Computed values

VSn3S8 (space group P3m1)
functional: r2SCAN+D3(BJ)
remark: doubtful
lattice constant c: 23.41 Å

Cu2CaGeTe4 (space group I-42m), (100) plane strained biaxially by -0.8%
functional: HSE06
lattice constant c: 11.29 Å
density: 5.111 g/cm³
mean distance to the nearest neighbour: 2.664 Å
shortest distance from Ge to its first shell of neighbours: 2.595 Å
longest distance from Ge to its first shell of neighbours: 2.595 Å
strain normal to the (100) plane: 1.037 %